PBEsol+SOC gives HfCuSn (space group P6<sub>3</sub>mc, No. 186) a ħω_max of 28 meV. PBEsol+SOC predicts that Sc<sub>4</sub>RhIr<sub>2</sub> (space group R-3m, No. 166) has a ħω_max of 39 meV. r2SCAN meta-GGA gives AlTi<sub>3</sub>N<sub>4</sub> (space group Pm-3m, No. 221) a ħω_max of 81 meV. PBEsol+SOC predicts that SnNb<sub>3</sub>S<sub>6</sub> (space group P6<sub>3</sub>22, No. 182) has a ħω_max of 50 meV. r2SCAN meta-GGA predicts that La<sub>4</sub>Pd<sub>12</sub>Cu (space group Im-3m, No. 229) has a ħω_max of 28 meV. r2SCAN meta-GGA gives V<sub>2</sub>Mo<sub>5</sub> (space group C2/m, No. 12) a ħω_max of 38 meV. r2SCAN meta-GGA gives PrPtSb (space group P63mc) a ħω_max of 25 meV. r2SCAN meta-GGA predicts that SrPdCuGe2 (space group No. 119) has a ħω_max of 26 meV. r2SCAN meta-GGA gives TaRu<sub>3</sub> (space group P-6m2, No. 187) a ħω_max of 31 meV. PBEsol+SOC gives HfAu<sub>3</sub> (space group Pmmn, No. 59) a ħω_max of 20 meV. r2SCAN meta-GGA predicts that YMg<sub>2</sub>Pd<sub>5</sub> (space group I4/mmm, No. 139) has a ħω_max of 43 meV. r2SCAN meta-GGA gives TbCo2Si2 (space group I4/mmm) a ħω_max of 50 meV.